First-principles data

Compound; Space group; Method; Result
Am₂GeMoO₈; I4̄; r²SCAN shifted to the HSE06 gap; "n(E ⊥ c) at 589 nm 2.36; index of refraction for c-polarized light (589 nm) 2.31"
MnGa2Se2S2; C2; r²SCAN shifted to the HSE06 gap; "n(589 nm, E nearly ⊥ ac) 2.52; refractive index at 589 nm in a direction 12° from the a axis 2.55; refractive index at 589 nm at 56° to the c axis 2.55"
CaCdSbI; R3̄m; r²SCAN+rVV10 shifted to the HSE06 gap; "n(E ⊥ c) at 589 nm 3.36; index of refraction for c-polarized light (589 nm) 3.06"
FrHBr2; C2/c; r²SCAN+rVV10 shifted to the HSE06 gap; "refractive index at 589 nm at 15° to the c axis 1.59; refractive index at 589 nm in a direction 45° from the a axis 1.70; refractive index along the b axis at 589 nm 1.73"
IrPSe; Pmn2₁; r²SCAN shifted to the HSE06 gap; "index of refraction along a at a wavelength of 589 nm 4.07; refractive index along the b axis at 589 nm 4.45; index of refraction for c-polarized light (589 nm) 4.10"
H₂SeO₄; P2₁2₁2₁; r²SCAN+rVV10 shifted to the HSE06 gap; "index of refraction along a at a wavelength of 589 nm 1.73; refractive index along the b axis at 589 nm 1.68; index of refraction for c-polarized light (589 nm) 1.67"
LaMg₃Bi₃; R3̄; r²SCAN shifted to the HSE06 gap with spin–orbit coupling; "n(E ⊥ c) at 589 nm 4.34; index of refraction for c-polarized light (589 nm) 4.11"
BiNi₂SbO₆; R3; r²SCAN+U shifted to the HSE06 gap; "n(E ⊥ c) at 589 nm 2.30; index of refraction for c-polarized light (589 nm) 2.27"
ferric arsenate; P1̄; r²SCAN+U shifted to the HSE06 gap; "RI at 589 nm (vibration direction 15° from b) 1.85; refractive index at 589 nm nearly normal to the bc plane 1.88; refractive index at 589 nm at 5° to the c axis 1.89"
güggenite (Cu₂MgO₃); -; r²SCAN shifted to the HSE06 gap; "index of refraction along a at a wavelength of 589 nm 3.11; refractive index along the b axis at 589 nm 2.29; index of refraction for c-polarized light (589 nm) 2.08"
NiNbO4; I41md; r²SCAN+U shifted to the HSE06 gap; "n(E ⊥ c) at 589 nm 3.62; index of refraction for c-polarized light (589 nm) 3.85"
Rb₂PdBrCl₃; Amm2; r²SCAN+rVV10 shifted to the HSE06 gap; "index of refraction along a at a wavelength of 589 nm 1.62; refractive index along the b axis at 589 nm 1.83; index of refraction for c-polarized light (589 nm) 1.87"
Al₂PuCmO₆; Cm; r²SCAN shifted to the HSE06 gap; "refractive index along the b axis at 589 nm 2.07; refractive index at 589 nm in a direction 6° from the a axis 2.08; refractive index n for 589 nm light polarised almost normal to the a–b plane 2.12"
TlAc(SeO₄)₂; C2/m; r²SCAN shifted to the HSE06 gap; "refractive index at 589 nm in a direction 14° from the a axis 1.75; refractive index along the b axis at 589 nm 1.77; refractive index at 589 nm at 11° to the c axis 1.82"
RbRuCl6; Cccm; r²SCAN+rVV10 shifted to the HSE06 gap; "index of refraction along a at a wavelength of 589 nm 3.46; refractive index along the b axis at 589 nm 3.38; index of refraction for c-polarized light (589 nm) 3.22"
Ag2HgGeS4; I-42m; r²SCAN shifted to the HSE06 gap; "n(E ⊥ c) at 589 nm 2.79; index of refraction for c-polarized light (589 nm) 2.92"
ordered KSe₀.₅S₂.₅; P1; r²SCAN+rVV10 shifted to the HSE06 gap; "RI at 589 nm (vibration direction 42° from b) 2.26; refractive index at 589 nm at 27° to the c axis 2.55; RI at 589 nm (vibration direction 63° from b) 2.80"
KTlIrF₆; P3̄1c; r²SCAN shifted to the HSE06 gap; "n(E ⊥ c) at 589 nm 1.87; index of refraction for c-polarized light (589 nm) 1.69"
InBr₂Cl; Cm; r²SCAN+rVV10 shifted to the HSE06 gap; "refractive index at 589 nm at 3° to the c axis 1.98; refractive index at 589 nm nearly normal to the bc plane 2.00; refractive index along the b axis at 589 nm 2.02"
C₂₂H₂₄S₂; P1̄; r²SCAN+rVV10 shifted to the HSE06 gap; "refractive index at 589 nm in a direction 39° from the a axis 1.61; RI at 589 nm (vibration direction 28° from b) 1.98; refractive index at 589 nm at 51° to the c axis 2.28"
Fr₂CaI₂Cl₂; I4/mmm; r²SCAN+rVV10 shifted to the HSE06 gap; "n(E ⊥ c) at 589 nm 1.81; index of refraction for c-polarized light (589 nm) 1.83"
PbMnSn2Cl8; P-1; r²SCAN+U+rVV10 shifted to the HSE06 gap; "refractive index at 589 nm in a direction 19° from the a axis 2.11; RI at 589 nm (vibration direction 8° from b) 2.15; refractive index at 589 nm at 15° to the c axis 2.17"
NiCrSbO6; P42nm; r²SCAN+U shifted to the HSE06 gap; "n(E ⊥ c) at 589 nm 2.69; index of refraction for c-polarized light (589 nm) 3.51"
AgBSe₂; C2/m; r²SCAN+rVV10 shifted to the HSE06 gap; "refractive index at 589 nm at 35° to the c axis 2.39; refractive index along the b axis at 589 nm 2.65; refractive index at 589 nm in a direction 22° from the a axis 2.88"